compound & space group & system & method & result \\
\hline
NOClF4 & I4cm, No. 108 & P = 3 GPa & DD-r²SCANH & theoretical band gap E_g 5.7 eV \\
NbRuRhAl & P4mm & - & PBEsol & second-order elastic constant C13 192.4 GPa; second-order elastic constant C33 306.2 GPa; second-order elastic constant C44 110.7 GPa; isotropically averaged Drude plasma energy 4.864 eV; in-plane Drude plasma frequency 5.020 eV; ħω_p,c 4.535 eV \\
half-Heusler LuNiBi & - & for T = 600 K & r2SCAN & frequency ω at which the normalized cumulative κ_L of 100 nm grains reaches 50% 71 cm⁻¹; frequency ω at which the normalized cumulative κ_L of 100 nm grains reaches 90% 118 cm⁻¹ \\
MgZr4N6 & C2/m & - & r2SCAN & enthalpy of formation -1.7 eV/atom \\
ordered Ti2Ga2.5Al0.5 & P4/m, No. 83 & - & r2SCAN & intraband plasma frequency 3.64 eV; square root of the mean-square Fermi velocity 3.75 ×10⁵ m/s; electrical resistivity times electron MFP 15.1 ×10⁻¹⁶ Ω m²; minimum unscreened plasma frequency 3.07 eV; largest principal plasma frequency 3.89 eV; ρ_0λ along the best axis 14.0 ×10⁻¹⁶ Ω m² \\
ordered AgInTe1.5Se0.5 & C2, No. 5 & for T = 300 K & r²SCAN+rVV10 & κ_L ∥ a (within one 100 nm grain) 0.75 W/mK; single-grain lattice thermal conductivity κ_l (b axis, 100 nm grain) 0.72 W/mK; lattice thermal conductivity κ_L of an individual 100 nm crystallite along the c axis 0.72 W/mK \\
BaCaCo2F8 & P-1 & - & r²SCAN+U & specific isochoric heat capacity c_v at T = 298 K 0.589 J/g·K \\
Ga2Se2Te & I41md, No. 109 & +1% (100) biaxial strain, out-of-plane dimension fixed & PBEsol & direction-averaged hole mass m_h (harmonic mean) 0.394 m_0; strain energy 0.704 meV per atom; mean in-plane normal stress in the tension-positive convention 0.544 GPa \\